First-principles data

At the DFT (r2SCAN) level, magnesium at the scandium position (site 2 of 2) in monoclinic YSc2GaN4 [No. 6] (substitution level 1/8) shows a substitution energy of 3.75 eV.

At the r²SCAN and r²SCAN+rVV10 level, monoclinic ordered Cd0.5Zn0.5Te0.5Se0.5 [No. 9] shows a largest Pockels coefficient of 4.67 pm/V, a largest n3r of 91.1 pm/V and a largest n3r over the permittivity along the field of 8.81 pm/V.

At the OFR2 level, monoclinic Fe2Pt2Pd5 [No. 12] (↑↓↑↓ spin stacking of (110) planes) (remark: doubtful: it includes the strain energy of another functional's geometry) shows an energy relative to the ferromagnetic start of 122.0 meV per Fe atom.

At the DFT (r2SCAN) level, rhombohedral Y4Pt2Zn [No. 166] shows a states at the Fermi level per eV per atom of its element (Y 4d) of 0.64, a states at the Fermi level per eV per atom of its element (Pt 5d) of 0.11 and a states at the Fermi level per eV per atom of its element (Zn 3d) of 0.014.

At the DFT (r2SCAN) level, monoclinic Pt2AgZn6 [No. 12] shows a width of hyperbolic range of 0.00 eV and a mean interband ε2 from 800 to 2500 nm of 39.

According to r²SCAN with HSE06 band edges, manganese at the zirconium position in triclinic SrZr(PO4)2 [No. 2] (growth conditions giving the lowest defect formation energy) (remark: further charges may be stable) has a formation energy with Fermi level at valence band top (charge -1) of 3.86 eV and a formation energy with Fermi level at valence band top (charge -2) of 7.47 eV.

According to DFT (r2SCAN), tetragonal SnPd2Cu [No. 123] has a density of states within about 0.2 eV of the Fermi level of 0.397 states/eV per atom, a mean Fermi velocity of 6.990 10⁵ m/s, a shear modulus (Hill average) of 49.32 GPa, a Young's modulus (Hill average) of 133.9 GPa, an elastic constant C11 of 201.5 GPa and an elastic constant C12 of 124.1 GPa.

According to r²SCAN+rVV10 shifted to the HSE06 gap, monoclinic Ba6Te3SeS2 [No. 12] has a computed onset above band gap of 0.37 eV, an onset of direct absorption at 10 per μm of 3.01 eV, a direct absorption at 589 nm of 0.00 per μm and an efficiency of an ideal solar cell 0.5 μm thick by direct absorption of 7.0 %.

According to r²SCAN+U+rVV10, monoclinic CoMn2O6 [No. 12] has a mean electron mass of 1.10 electron masses.

According to DFT (r2SCAN), tetragonal ZrTiGe [No. 139] has a lowest optical phonon at the zone centre (negative if imaginary) of 117.8 cm⁻¹.

According to PBEsol+DMFT, Ca5VO6 [C2/m] (remark: not the ground state) has a largest lasting moment of a d shell in the paramagnet of 2.936 μB and a largest instantaneous moment of a d shell of 3.005 μB.

According to r²SCAN+U, Yb2Be2NiSi2O10 [P21/c] has an energy of formation of -3.07 eV per atom.